First-principles data

TaPd8Al2 (C2/m) / r2SCAN / 5d-projected local density of states at the Fermi level per eV per tantalum atom 1.02 / 4d-projected local density of states at the Fermi level per eV per palladium atom 0.26 / 3p-projected local density of states at the Fermi level per eV per aluminum atom 0.39
RbMnPaO5 (Cc) / r²SCAN+U / electron density-of-states effective mass 5.1 m_e / CB effective density of states at 300 K 2.9e+20 per cm³ / energy separation to the next conduction band of the same spin 0.00 eV / energy separation to the opposite-spin conduction band minimum 1.56 eV / m_h* 6.1 m_e / valence-band density-of-states effective mass 5.3 m_e
La3AgAl3 (C2/m) / r2SCAN / volume-normalized absorption cross section of a small nanosphere in water (400–700 nm) 17 μm²/μm³ / volume-normalized absorption cross section of a small nanosphere in water (700–1350 nm) 4.8 μm²/μm³
KFeF4 (Cmcm) / r²SCAN+U / electric field gradient V_zz at K -1.67 ×10²¹ V/m² / asymmetry parameter η of the K EFG tensor 0.91 / absolute value of eQV_zz/h at the potassium nucleus 2.44 MHz / position of the highest-frequency peak in the potassium NQR spectrum 1.38 MHz / electric field gradient V_zz at Fe -7.35 ×10²¹ V/m² / asymmetry parameter η of the Fe EFG tensor 0.01
Ag2Sc2TiS6 (P-31m), electron transport / HSE06 + spin-orbit coupling / Seebeck coefficient at 600 K and a carrier concentration of 1e+18 cm⁻³ -670 uV/K / Seebeck coefficient at 600 K and a carrier concentration of 1e+19 cm⁻³ -472 uV/K / Seebeck coefficient at 600 K and a carrier concentration of 1e+20 cm⁻³ -278 uV/K / Seebeck coefficient at 600 K and a carrier concentration of 1e+21 cm⁻³ -112 uV/K
Ni3FeS4 (P-43m) / r2SCAN / heat of formation -0.5 eV/atom
Zr3Pt4Sb4 (I-42m), holes / r²SCAN + spin-orbit coupling (remark: The undoped crystal's own electrons and holes change the coefficient by 10 μV/K or more up to 10¹⁸ per cm³ at 900 K, and the second set's often at heavier doping and lower temperature too. Those values hang on the gap, and on giving electrons and holes the same relaxation time. HSE06 gives these bands a gap of 1.31 eV) / Seebeck coefficient at 300 K and a carrier concentration of 1e+18 cm⁻³ 518 uV/K / Seebeck coefficient at 300 K and a carrier concentration of 1e+19 cm⁻³ 329 uV/K / Seebeck coefficient at 300 K and a carrier concentration of 1e+20 cm⁻³ 178 uV/K / Seebeck coefficient at 300 K and a carrier concentration of 1e+21 cm⁻³ 60 uV/K
double perovskite LiBa2ReO6 / r2SCAN / fraction of the positive contribution to thermal expansion canceled by modes with negative Grüneisen parameters at 300 K (r2SCAN) 0.00 %
Cu2MoSe4 (I-42m) / r²SCAN+rVV10 / bulk modulus B_0 30 GPa
ReO2F3 (P21/c) / r²SCAN+rVV10 / elastic stiffness constant C46 1.9 GPa
ZrNbCu (P4/nmm) / r2SCAN / width of the photon-energy interval showing hyperbolic behaviour 0.00 eV / C* 0.0 / CIELAB L* 79.5 / colour coordinate a* 0.00 / yellowness (b*) 0.0 / smallest eigenvalue of the plasma frequency tensor 3.51 eV
V2W2Al (C2/m) / r2SCAN / elastic stiffness constant C44 108 GPa / elastic stiffness constant C55 87.9 GPa / elastic stiffness constant C66 105 GPa / elastic stiffness constant C15 -22.5 GPa / elastic stiffness constant C25 28.5 GPa
I4/mmm Ba3In2O6(001) on I-43d Th3P4(100) / r²SCAN+rVV10 / interfacial work of separation 1.51 J m⁻² / shortest interfacial contact distance 2.11 Å
BiXeF9 (P-1) / r²SCAN+rVV10 / bulk modulus B_0 19 GPa
Li4SrBi2 (11-20) (R-3m), d_slab = 4.8 Å / HSE12+SOC / calculated E_gap 0.9 eV
CuInSiSe4 (I-4) / MACE-MPA-0 (machine-learned potential) / softest optical mode frequency at q = 0 (negative if unstable) 60.00 cm-1